DFT results

- Sr5H2Si2O8 [P21/c]: HSE06 hybrid DFT unit cell volume (Z = 2) 567.1 Å³
- ordered Hf0.5Ti0.5Au [C2/m]: r2SCAN meta-GGA unit cell volume 290.3 Å³, number of atoms in the cell 16, volume per atom 18.14 Å³
- Nb2CoAu [P4/mmm]: r2SCAN meta-GGA unit cell volume 63.32 Å³, number of formula units Z 1
- La-Ni-Ga compound La2NiGa6 [Fm-3m]: r2SCAN+rVV10 unit cell volume 698.8 Å³, number of formula units Z 4
- L12 PdPt3: WC unit cell volume 59.77 Å³, number of formula units Z 1
- BaZnOS [Cmcm]: DFT (PBEsol) unit cell volume 303.6 Å³, number of atoms in the cell 16
- hexagonal FeGe [P6/mmm]: optB86b-vdW unit cell volume 84.60 Å³, number of formula units Z 3, volume per atom 14.10 Å³
- Ta-Mo compound Ta5Mo [P-1]: HSE06 hybrid DFT unit cell volume (Z = 1) 105.8 Å³